When rhombohedral CsGeCl3 is calculated with r²SCAN, the total magnetic moment is 0.00 μB per formula unit. We ran r²SCAN on perovskite CaRhO3 (Pnma) and found that its total spin moment per formula unit is 1.0 μB. We ran r²SCAN on Cs2MoOBr5 (I4mm, No. 107) (remark: another spin order may be lower) and found that its magnetic moment is 1.00 μB/formula unit. When Hf2CoGa8 (P4/mmm, No. 123) is calculated with r²SCAN, the net magnetic moment is 0.00 μB/formula unit. When YbI2 (Pnma, No. 62) is calculated with r²SCAN+rVV10, the net moment is 0.00 μB/formula unit. When Fe4B6O13 (P1) is calculated with r²SCAN+U, the net magnetic moment is 0.00 μB/formula unit. We ran r²SCAN+rVV10 on CsPb2ScO6 (C2/m, No. 12) and found that its magnetic moment per formula unit is 0.00 μB. We ran PBEsol on NiPb2 (P4_2/mnm, No. 136) and found that its total magnetization is 0.00 μB per formula unit. We ran HSE06 on KMnVF6 (P312) (remark: another spin order may be lower) and found that its magnetic moment is 7.00 μB per formula unit. We ran r²SCAN+rVV10 on BaAgCuSiSe4 (I-4, No. 82) and found that its total spin moment per formula unit is 0.00 μB. We ran PBEsol on KTiF5 (Imma) and found that its magnetic moment per formula unit is 0.00 μB. When CoMnSe2 (P-3m1, No. 164) is calculated with r²SCAN+rVV10, the magnetic moment is 2.0 μB per formula unit. We ran LDA on Y2CrN (R-3m, No. 166) (remark: another spin order may be lower) and found that its total spin moment is 3.81 μB/formula unit. When Y5Mg7Ga4Si2 (Pmm2) is calculated with r²SCAN, the total magnetic moment is 0.00 μB/formula unit. When Ni6IrCu (P-6m2, No. 187) is calculated with r²SCAN, the total spin moment is 4.86 μB per formula unit. When PrCo3Ni2 (P6/mmm, No. 191) is calculated with r²SCAN (remark: 4f moments left out), the total magnetic moment per formula unit is 5.72 Bohr magnetons. We ran r²SCAN+rVV10 on WAsS (R-3m, No. 166) and found that its magnetic moment is 0.00 μB/formula unit. When Nb2CrMnP2 (Pmn2_1, No. 31) is calculated with PBEsol (remark: another spin order may be lower), the net moment is 2.81 μB/formula unit. When Pm3Zn2 (P4/mmm) is calculated with r²SCAN (remark: 4f moments left out; the magnetic order is undecided), the total spin moment per formula unit is 0.08 μB. We ran r²SCAN on La3AlN (P6_3/mmc, No. 194) and found that its magnetic moment per formula unit is 0.00 μB. When NiTi(BO3)2 (R-3, No. 148) is calculated with r²SCANh, the total magnetic moment is 0.00 μB/formula unit. We ran PBEsol on VPd2Ag (Fmmm, No. 69) and found that its net moment per formula unit is 0.00 μB. We ran PBEsol on rhombohedral BaTiO3 and found that its magnetic moment per formula unit is 0.00 μB. When InTi3N5 (P-1, No. 2) is calculated with r²SCAN, the magnetic moment is 0.00 μB/formula unit.